Simulation summary

Formula  Symmetry  Functional  Result
HfNbC  Fmmm  PBEsol  unit cell volume 322.3 Å³; number of formula units Z 8; volume per atom 13.43 Å³
RbHgScF6  P312  PBEsol  unit cell volume 172.6 Å³; number of formula units Z 1
ordered In0.5Ga0.5N  Cm  PET-OMAD-S (machine-learned potential)  unit cell volume 213.8 Å³; number of atoms in the cell 16
Sc4RhCu2Sn  R-3m  r2SCAN  unit cell volume (hexagonal axes, 24 atoms) 441.1 Å³
alpha-lithium metagallate  -  HSE06  unit cell volume (hexagonal axes, Z = 3) 105.5 Å³
CsCdAs  P2_13  PBE  unit cell volume 425.0 Å³; number of atoms in the cell 12
Ba3LaCu3NiO8  C2/c  r2SCAN  unit cell volume (Z = 4) 962.6 Å³; volume per atom 15.04 Å³
Sr2BiTaO6  I4/m  LDA  unit cell volume (Z = 2) 283.9 Å³; volume per atom 14.19 Å³
Ru3Cu  P-6m2  r2SCAN  unit cell volume 52.87 Å³; number of formula units Z 1; volume per atom 13.22 Å³
AlB3As4  Pmm2  PBE+D3(BJ)  unit cell volume (8 atoms) 152.5 Å³
strontium thioaluminate (SrAl2S4)  Cccm  PBE  unit cell volume 674.2 Å³; number of formula units Z 4; volume per atom 24.08 Å³
K2Na2Gd4Nb2O13  C2/c  r2SCAN  unit cell volume 1351 Å³; number of atoms in the cell 92; volume per atom 14.69 Å³
La2Ni3  Cmce  r2SCAN  unit cell volume (Z = 4) 379.0 Å³
CuAg4Sn  C2/m  r²SCAN+rVV10  unit cell volume (12 atoms) 204.2 Å³; volume per atom 17.02 Å³
filled skutterudite BaFe4Sb12  -  r2SCAN  unit cell volume (34 atoms) 792.5 Å³
Ni2Cu3  P-3m1  r2SCAN  unit cell volume 62.02 Å³; number of atoms in the cell 5